DFT results

trichromium dicarbide (Cr₃C₂) (No. 63), wavelength: 633, thickness: 10 / GGA-PBEsol / least plasma energy over polarisations: 3.23 eV / reflectance at 633 nm: 64 % / plasmonic quality −ε1/ε2 at 633 nm: 0.30 / lightness L*: 81 / redness a*: 3 / yellowness b*: 4
MgAuIn (No. 216), wavelength: 633, thickness: 10 / GGA-PBEsol / least plasma energy over polarisations: 7.54 eV / width of the clear window above the lowest plasmon: 0.00 eV / reflectance at 633 nm: 85 % / plasmonic quality −ε1/ε2 at 633 nm: 2.90 / lightness L*: 88 / redness a*: 6
Sr₂Pt (No. 62), wavelength: 633, thickness: 10 / r²SCAN / least plasma energy over polarisations: 1.96 eV / width of the clear window above the lowest plasmon: 0.00 eV / reflectance at 633 nm: 53 % / plasmonic quality −ε1/ε2 at 633 nm: 0.41 / lightness L*: 77 / redness a*: -6
BaMgBiAs (No. 139) / r2SCAN+rVV10 / least plasma energy over polarisations: 0.10 eV / share of sunlight that a flat surface absorbs: 52 % / plasmonic quality −ε1/ε2 at 633 nm: 0.00 / reflectance at 633 nm: 20 %
Ca7NiGe (P-6m2), wavelength: 633, thickness: 10 / GGA-PBEsol / least plasma energy over polarisations: 2.92 eV / ratio of the second-greatest to the greatest of the three principal plasma energies: 1 / width of the clear window above the lowest plasmon: 0.00 eV / reflectance at 633 nm: 65 % / plasmonic quality −ε1/ε2 at 633 nm: 1.18 / lightness L*: 83
Li₂Y₂S₃ (No. 166), wavelength: 633, thickness: 10 / GGA-PBEsol / least plasma energy over polarisations: 0.60 eV / width of the clear window above the lowest plasmon: 0.64 eV / reflectance at 633 nm: 35 % / plasmonic quality −ε1/ε2 at 633 nm: 0.00 / lightness L*: 76 / redness a*: -28
ScHfN₂ (No. 194) / r²SCAN / least plasma energy over polarisations: 3.83 eV / share of sunlight that a flat surface absorbs: 60 % / plasmonic quality −ε1/ε2 at 633 nm: 0.00 / reflectance at 633 nm: 28 % / contrast of the reflectance between polarisations at 633 nm: 1 points / ratio of the second-greatest to the greatest of the three principal plasma energies: 0.74
ScAuGe (No. 186), wavelength: 633, thickness: 10 / GGA-PBEsol / least plasma energy over polarisations: 1.22 eV / ratio of the second-greatest to the greatest of the three principal plasma energies: 1 / reflectance at 633 nm: 54 % / plasmonic quality −ε1/ε2 at 633 nm: 0.00 / lightness L*: 80 / redness a*: -2